Calculated properties

Formula & Symmetry & Functional & net spin magnetic moment including spin–orbit interaction [μB per formula unit] \\
\hline
Bi9Si6O26 & No. 1 & r²SCAN & 1.00 \\
SnW3P6O24 & No. 1 & r2SCAN+U & 3.86 \\
SnAuBa4 & No. 15 & r²SCAN & 0.17 \\
Tl3La5 & No. 140 & r²SCAN & 0.16 \\
SnPa3K4O12 & No. 229 & r²SCAN & 0.00 \\
AuNi8Zr3 & No. 156 & r²SCAN & 0.20 \\
Ba6PdAu & R-3 & r²SCAN & 0.64 \\
Ta6BaCs2O3Br15 & No. 163 & r2SCAN+rVV10 & 0.96 \\